DFT results

[PET-OMat-S (machine-learned potential)] Ta8NiC4S8 (space group R-3m, No. 166): cell volume V (hexagonal axes) = 961.5 Å³, number of formula units Z = 3, volume per atom = 15.26 Å³
[PET-OMAD-S (machine-learned potential)] Hf3TiRh4Si4 (space group Pm, No. 6): cell volume V (12 atoms) = 181.0 Å³
[rev-vdW-DF2] arsenic nitride (space group Cmc21, No. 36): cell volume V (Z = 4) = 118.9 Å³
[PET-MAD-S 1.6 (machine-learned potential)] RuCu3 (space group Cmmm, No. 65): cell volume V (8 atoms) = 97.73 Å³, volume per atom = 12.22 Å³
[DFT (r2SCAN)] W2Rh3Ir3 (space group Pm, No. 6): cell volume V = 113.9 Å³, number of atoms in the cell = 8
[GFN1-xTB (tight binding)] TaSi4C5 (space group P3m1, No. 156): cell volume V = 118.0 Å³, number of atoms in the cell = 10
[SCAN] TaNiCuAl (space group F-43m, No. 216): cell volume V = 211.1 Å³, number of formula units Z = 4, volume per atom = 13.19 Å³
[PET-OMAD-S (machine-learned potential)] La2AsTe (space group R-3m, No. 166): cell volume V (hexagonal axes, 12 atoms) = 369.9 Å³
[r2SCAN+rVV10] BiIn2AsS6 (space group P21, No. 4): cell volume V (Z = 2) = 465.6 Å³, volume per atom = 23.28 Å³
[DFT (r2SCAN)] aurous sulfide (space group Pn-3m, No. 224): cell volume V = 146.9 Å³, number of formula units Z = 2, volume per atom = 24.48 Å³
[DFT (r2SCAN)] LaZr3N5 (space group P-6m2, No. 187): cell volume V (9 atoms) = 141.5 Å³, volume per atom = 15.72 Å³
[DFT (r2SCAN)] TiMo2N3 (space group P63/mmc, No. 194): cell volume V = 118.0 Å³, number of formula units Z = 2